First-principles data

Q: What does r²SCAN give for monoclinic Au₂NiSr₈ (C2/m)?
A: The net moment is 0.12 μB/formula unit.

Q: What does r²SCAN give for trigonal F₂Mg₂Pt (P-3m1)?
A: The total spin moment is 0.00 μB/formula unit.

Q: What does GGA-PBE give for hexagonal BaO₃Pd (P6₃/mmc)?
A: The net magnetic moment per formula unit is 0.00 μB.

Q: What does HSE06 give for rhombohedral MgO₃Pb (R3c)?
A: The magnetic moment per formula unit is 0.00 μB.

Q: What does LDA give for tetragonal Fe₂LaO₆Y (P4/mmm) (remark: another spin order may be lower)?
A: The magnetic moment is 5.95 μB per formula unit.

Q: What does r²SCAN give for PbSc2O2 (I4/mmm)?
A: The net moment is 0.00 μB per formula unit.

Task: estimate the r2SCAN+rVV10 result for Ta2O3 (P4/m).
Answer: total magnetic moment per formula unit 0.00 μB

Task: estimate the r²SCAN result for LuMnAl (P4/nmm).
Answer: magnetic moment per formula unit 0.00 μB